Simulation summary

Compound, Space group, Method, Remark, Result
MgTiZn, P4/nmm, r2SCAN, -, net moment per formula unit 0.00 μB
Cr₂TlRb₃Br₉, P3̄m1, r2SCAN+U+rVV10, -, net magnetic moment 0.00 μB/formula unit
Ir₃LuSi₂, P6/mmm, r2SCAN, -, total magnetic moment per formula unit 0.00 μB
Pt₃Fe, P4/mmm, r2SCAN, -, total spin moment per formula unit 0.00 μB
Hg₇SrCs₁₆I₈Br₂₄, Cm, HSEsol, -, net magnetic moment 0.00 μB per formula unit
MoAg₃Te₄, P4̄3m, r2SCAN+rVV10, -, net magnetic moment per formula unit 1.00 μB
In28Ga3AlO48, P-1, r2SCAN, -, magnetic moment per formula unit 0.00 μB
TaCrMn₂O₆, R3, r2SCAN+U, -, net magnetic moment per formula unit 0.00 μB
CoCaSi, P4/nmm, r2SCAN, -, total spin moment per formula unit 0.00 μB
MoTiBa₂O₆, I4/mmm, r2SCAN+U, -, magnetic moment per formula unit 0.00 μB
tetrairon nitride (Fe₄N), P4̄3m, LDA, another spin order may be lower, total magnetic moment 6.62 μB/formula unit
thorium disilicide (ThSi₂), P6/mmm, r2SCAN+rVV10, -, magnetic moment 0.00 μB per formula unit
AlGaCoPd, P4mm, PBE, -, magnetic moment 0.49 μB per formula unit
SnNa₃, Immm, r2SCAN, -, net magnetic moment per formula unit 0.00 μB
ZrBH, P6₃/mmc, PBE, -, total spin moment 0.00 μB per formula unit
Ho2Th2SiSe3, P4/mmm, r2SCAN, 4f moments left out, total magnetic moment 0.00 μB/formula unit
CoFeB₂, P2₁/m, PBEsol, other calculations of this phase find no net moment, magnetic moment per formula unit 1.0 μB
Au2S, Pn-3m, rev-vdW-DF2, -, net moment per formula unit 0.00 μB
yttrium disulfide (YS₂), P2₁/c, r2SCAN, -, net magnetic moment per formula unit 0.00 μB
In₂MnNa₂O₆, C2/m, r2SCAN+U, -, total spin moment per formula unit 0.00 μB
CuAuCo, P3m1, MS-B86bl, another spin order may be lower, net magnetic moment 1.79 μB/formula unit
Cu₂BaO₄, C2/m, r2SCAN+U, -, net magnetic moment 0.00 μB per formula unit
GdAlO3, C2/m, PBEsol, another spin order may be lower, net moment 7.0 μB/formula unit
RuAl3, P42/mnm, r2SCAN+rVV10, -, total spin moment 0.00 μB/formula unit
Cr₂Cu₃Ag₈O₁₀, Cm, r2SCAN, another spin order may be lower, total spin moment per formula unit 9.0 μB
GaKPH, P3m1, HSE06, -, magnetic moment 0.00 μB per formula unit
erniggliite (SnTl₂As₂S₆), -, PBE, -, magnetic moment 0.00 μB/formula unit
pilsenite (Bi₄Te₃), R3̄m, vdW-DF3-opt2, -, magnetic moment 0.00 μB per formula unit
GaBa₂Ge₃F₂, P4̄m2, PBEsol, -, total magnetic moment per formula unit 0.00 μB
Pt₃NiW₂, Pmmm, r2SCAN, -, total magnetic moment 0.00 μB per formula unit
LuLiO₂, P2/m, PBE0, -, net moment per formula unit 0.00 μB
La8Bi5As, I-4, r2SCAN+rVV10, -, total magnetic moment 3.88 μB per formula unit